{"formula": "In2AlGaO6", "sg": "Cm", "xc": "AK13", "theoretical energy gap [eV]": 3.40}
{"formula": "In2Ga2TeSeS2", "sg": "#8", "xc": "HSE06+D3(BJ)", "theoretical energy gap [eV]": 1.38}
{"formula": "Cs2K3H5", "sg": "C2/m", "xc": "r²SCAN+rVV10", "theoretical energy gap [eV]": 3.24}
{"formula": "RbPuSn2Br8", "sg": "#2", "xc": "HSE06 hybrid DFT", "theoretical energy gap [eV]": 2.95}
{"formula": "Nb3MoC2N2", "sg": "#25", "xc": "r²SCAN+SOC", "theoretical energy gap [eV]": 0.00}
{"formula": "InAu2Bi", "sg": "#38", "xc": "BEEF-vdW", "theoretical energy gap [eV]": 0.00}
{"formula": "Zr4GeC2Se", "sg": "P-6m2", "xc": "HSE06 hybrid DFT", "theoretical energy gap [eV]": 0.00}
{"formula": "YZn3InO6", "sg": "#160", "xc": "HSE06 hybrid DFT", "theoretical energy gap [eV]": 2.44}
{"formula": "Co4PdNi", "sg": "#187", "case": "(11-20)-oriented surface, 3.8-Å-thick slab", "xc": "GGA-PBEsol", "theoretical energy gap [eV]": 0.00}
{"formula": "La2Rh3CuGe4", "sg": "P-4m2", "xc": "HSE06 hybrid DFT", "theoretical energy gap [eV]": 0.00}
{"formula": "CsLi2BiBr6", "sg": "#148", "case": "(10-10)-plane biaxial strain: -0.5%", "xc": "HSE06 hybrid DFT", "theoretical energy gap [eV]": 4.24}
{"formula": "La2PdP2", "sg": "#194", "xc": "HSE06 hybrid DFT", "theoretical energy gap [eV]": 0.00}
{"formula": "Hg3BrF", "sg": "#44", "xc": "r²SCAN+rVV10", "theoretical energy gap [eV]": 1.03}
{"formula": "BaHgCr2O8", "sg": "#148", "xc": "HSE06 hybrid DFT", "theoretical energy gap [eV]": 3.51}
{"formula": "Na2PbGeSe4", "sg": "Cm", "xc": "LC-ωPBE", "theoretical energy gap [eV]": 6.85}
{"formula": "Ti2NbSb2", "sg": "#36", "xc": "r2SCAN meta-GGA", "theoretical energy gap [eV]": 0.00}
{"formula": "Na2Mg3SnAs4", "sg": "Cm", "xc": "HSE06 hybrid DFT", "theoretical energy gap [eV]": 0.28}
{"formula": "Zr6MoWN12", "sg": "#8", "case": "+1.5% [010] uniaxial strain", "xc": "GGA-PBEsol", "theoretical energy gap [eV]": 1.38}
{"formula": "Cs3CaCd2F9", "sg": "#164", "xc": "HSE06 hybrid DFT", "theoretical energy gap [eV]": 6.57}
{"formula": "CsSbBrF3", "sg": "P-1", "xc": "HSE06 hybrid DFT", "theoretical energy gap [eV]": 4.89}
{"formula": "PdZr2S4", "sg": "#8", "xc": "HSE06 hybrid DFT", "theoretical energy gap [eV]": 1.13}
{"formula": "NdPaC2", "sg": "#166", "xc": "HSE06 hybrid DFT", "remark": "4f levels left out", "theoretical energy gap [eV]": 0.10}
{"formula": "Sr2Sn3O8", "sg": "C2/m", "case": "(110) surface, 11.1 Å film", "xc": "r2SCAN meta-GGA", "theoretical energy gap [eV]": 2.55}
{"formula": "C10H8F3NO", "sg": "#2", "xc": "HSE06 hybrid DFT", "theoretical energy gap [eV]": 4.03}
{"formula": "SrIr4Si3", "sg": "#123", "xc": "r2SCAN meta-GGA", "theoretical energy gap [eV]": 0.00}
{"formula": "K2O", "sg": "#194", "xc": "DD-RSH-CAM", "theoretical energy gap [eV]": 5.34}
{"formula": "Bi2ZnFeO6", "sg": "#99", "xc": "HSE06 hybrid DFT", "theoretical energy gap [eV]": 0.18}
{"formula": "CsMgPuTe3", "sg": "#63", "xc": "HSE06 hybrid DFT", "theoretical energy gap [eV]": 1.77}
{"formula": "Nb5Mo3", "sg": "P4/mmm", "case": "at 1.5 GPa", "xc": "GGA-PBEsol", "theoretical energy gap [eV]": 0.00}
{"formula": "PbSnCl6", "sg": "R-3", "xc": "HSE06 hybrid DFT", "theoretical energy gap [eV]": 3.55}
{"formula": "Hf2SnAs3", "sg": "P-4m2", "case": "on the lattice of Hf2GeAs3", "xc": "HSE06 hybrid DFT", "theoretical energy gap [eV]": 0.00}
{"formula": "La3SnO6", "sg": "#36", "xc": "HSE06 hybrid DFT", "theoretical energy gap [eV]": 0.00}